Simulation summary

ordered CdS0.25Se0.25Te0.5 [Amm2]; r2SCAN; cell volume: 495.7 Å³; number of atoms in the cell: 16
SrPtCu4 [P-6m2]; TM; cell volume: 95.62 Å³; number of formula units Z: 1
AgIn5 [P-62m]; LDA; cell volume (Z = 1): 137.8 Å³; volume per atom: 22.97 Å³
Li4Y3NpTe8 [R-3m]; r2SCAN+rVV10; cell volume (hexagonal axes, Z = 3): 1381 Å³; volume per atom: 28.78 Å³
ZrTaAg [P4/nmm]; PET-OMat-S (machine-learned potential); cell volume: 116.9 Å³; number of formula units Z: 2
ThRu2Si2 [I4/mmm]; r2SCAN; cell volume: 172.6 Å³; number of formula units Z: 2
RhAg3Zn4 [P4/mmm]; PBEsol; cell volume (8 atoms): 117.1 Å³; volume per atom: 14.63 Å³
Cr2NbO6 [P-421m]; r2SCAN+U; cell volume: 187.6 Å³; number of atoms in the cell: 18; volume per atom: 10.42 Å³
KBiO2 [C2/c]; r2SCAN; cell volume (16 atoms): 305.8 Å³; volume per atom: 19.11 Å³
NaCu4P3 [R-3m]; PBEsol; cell volume (hexagonal axes): 375.4 Å³; number of formula units Z: 3; volume per atom: 15.64 Å³
GeSb2Se2Te2 [R3m]; rev-vdW-DF2; cell volume (hexagonal axes, Z = 3): 598.1 Å³
ordered Cs0.5K0.5HS [Pm]; PBEsol; cell volume (6 atoms): 159.0 Å³
La2Rh [R-3m]; SevenNet-0 (machine-learned potential); cell volume (hexagonal axes): 281.6 Å³; number of atoms in the cell: 9
W2Cr [Cmcm]; r2SCAN; cell volume: 173.8 Å³; number of atoms in the cell: 12
Hf2GaSi2 [C2/m]; PET-MAD-S 1.6 (machine-learned potential); cell volume (10 atoms): 168.6 Å³
SrSe2 [I4/mmm]; PBE+D3(BJ); cell volume: 170.7 Å³; number of formula units Z: 2